[r2SCAN+rVV10] Bi2ZnF12 in R-3: magnetic moment = 0.00 μB per formula unit